potassium calcium cadmium arsenide (K2CaCdAs2) in P-4m2 by r²SCAN+rVV10 → electrons per atom (filled shells, K 3p) 6.0, band centre from the valence band top (filled shells, K 3p) -14.23 eV, electrons per atom (filled shells, Cd 4d) 10, band centre from the valence band top (filled shells, Cd 4d) -8.08 eV, electrons per atom (filled shells, As 4s) 1.8, band centre from the valence band top (filled shells, As 4s) -9.28 eV